Simulation summary

Ag2 Br7 Rb3 (space group I4/mmm) by r2SCAN+rVV10 => states at the Fermi level per eV per atom of its element (Ag 4d) 0.29, states at the Fermi level per eV per atom of its element (Br 4p) 0.21
LuCo6Ge6 (space group P6/mmm) by r2SCAN meta-GGA => states at the Fermi level per eV per atom of its element (Lu 5d) 0.17, states at the Fermi level per eV per atom of its element (Lu 4f) 0.001, states at the Fermi level per eV per atom of its element (Co 3d) 0.37, states at the Fermi level per eV per atom of its element (Ge 4s) 0.009, states at the Fermi level per eV per atom of its element (Ge 4p) 0.097
In9 Mg1 Sc2 (space group P4/mmm) by r2SCAN meta-GGA => states at the Fermi level per eV per atom of its element (Sc 3d) 0.72, states at the Fermi level per eV per atom of its element (In 5s) 0.14, states at the Fermi level per eV per atom of its element (In 5p) 0.27
Mo4 V1 W8 (space group R-3m) by r2SCAN meta-GGA => states at the Fermi level per eV per atom of its element (V 3d) 0.54, states at the Fermi level per eV per atom of its element (W 5d) 0.29, states at the Fermi level per eV per atom of its element (Mo 4d) 0.33